B19 TiNi (Pmma) was studied in DFT (r2SCAN), where its unit-cell volume (4 atoms) equals 53.44 Å³. Within DFT (r2SCAN), NbGe2 (I4/mmm) is found to have a conventional cell volume (6 atoms) of 97.62 Å³ and a volume per atom of 16.27 Å³. Within DFT (PBEsol), Hf2SiO (P6_3/mmc) is found to have a cell volume (8 atoms) of 114.2 Å³. Within DFT (PBEsol), ULuO4 (P4/mmm) is found to have a volume of the unit cell of 72.42 Å³ and a number of atoms in the cell of 6. ZnCN2 (C2/m) was studied in DFT (PBEsol) (remark: doubtful: it relaxed to a cell whose proportions differ from the given one's by over 8%), where its cell volume equals 84.08 Å³ and its number of formula units Z equals 2. B2Ga2Al3Sb7 (R3m) was studied in DFT (PBEsol), where its volume of the conventional unit cell (hexagonal axes, 42 atoms) equals 1080 Å³. Within AM05, Zn5MgSe2Te4 (P3m1) is found to have a unit cell volume of 326.2 Å³ and a number of atoms in the cell of 12. Within DFT (r2SCAN), Sn2Al3F17 (Cm) is found to have a unit cell volume of 581.7 Å³ and a number of formula units Z of 2. Within AM05, InTi2 (P6_3/mmc) is found to have a cell volume V of 107.3 Å³, a number of atoms in the cell of 6 and a volume per atom of 17.89 Å³. Within DFT (PBE), Mn2TaB4 (Immm) is found to have a cell volume V (14 atoms) of 123.3 Å³ and a volume per atom of 8.810 Å³. PtNb12Ge3 (Fm-3) was studied in DFT (r2SCAN), where its volume of the conventional unit cell (64 atoms) equals 1093 Å³ and its volume per atom equals 17.08 Å³. Within r2SCAN+rVV10, AlAuS2 (P2/c) is found to have a unit cell volume (8 atoms) of 148.4 Å³. C4H4Cl2 (P-1) was studied in r2SCAN+D3(BJ), where its cell volume V (Z = 2) equals 261.2 Å³. Sr2SeBr2 (C2/m) was studied in rVV10, where its conventional cell volume (Z = 2) equals 341.7 Å³ and its volume per atom equals 34.17 Å³. Within hybrid DFT (HSE06), SnMgCs2Te4 (I-42m) is found to have a volume of the conventional unit cell of 648.4 Å³ and a number of atoms in the cell of 16. CoRu5Nb4 (C2/m) was studied in DFT (r2SCAN), where its unit cell volume (20 atoms) equals 300.8 Å³.